Na2Li3CoO4 (Pnnm)
functional: r2SCAN+U
zz component of the Co electric-field-gradient tensor in its principal axis system: -13.6 ×10²¹ V/m²
EFG asymmetry parameter η at the Co site: 0.36
modulus of the cobalt nuclear quadrupole coupling e²Qq/h: 139 MHz
highest NQR transition frequency for Co: 29.3 MHz